Calculated properties

Task: estimate the GGA-PBEsol result for HfZr$_{4}$MoN$_{6}$ (#156).
Answer: volume of the conventional unit cell (Z = 1) 136.3 Å³

Q: What does GGA-PBEsol give for PdPt2 (P63/mmc)?
A: The volume of the conventional unit cell (Z = 2) is 90.76 Å³.

Task: estimate the r²SCAN result for BaSrSiO$_{3}$(CN$_{2}$) (#161).
Answer: volume of the conventional unit cell (hexagonal axes, 162 atoms) 2798 Å³

Task: estimate the PET-OMAD-S (machine-learned potential) result for Hf$_{4}$AuZnC$_{2}$ (#187).
Answer: volume of the conventional unit cell (Z = 1) 127.5 Å³

Task: estimate the revPBE+D3 result for CsGdCdSe$_{3}$ (#63).
Answer: volume of the conventional unit cell (24 atoms) 746.2 Å³

Task: estimate the LDA result for CaZn2P2 (P-3m1).
Answer: volume of the conventional unit cell 89.04 Å³ and number of atoms in the cell 5

Task: estimate the GGA-PBEsol result for Ca$_{6}$TaSO$_{7}$ (#216).
Answer: volume of the conventional unit cell 918.7 Å³ and number of formula units Z 4

Task: estimate the PET-OMAD-S+D3(BJ) (machine-learned potential) result for CdAlSbTe (R3m).
Answer: volume of the conventional unit cell (hexagonal axes) 363.4 Å³, number of atoms in the cell 12 and volume per atom 30.28 Å³